Computed values

Compound & Case & Functional & (1+/0) thermodynamic transition level above the valence band edge [eV] & (1+/0) thermodynamic transition level below the conduction band edge [eV] & (0/1-) thermodynamic transition level above the valence band edge [eV] & (0/1-) thermodynamic transition level below the conduction band edge [eV] \\
\hline
elemental silicon-I & Ga$_{Si}$–Pt$_{Si}$ center & hybrid DFT (HSE06) & 0.45 & 0.70 & 0.76 & 0.38 \\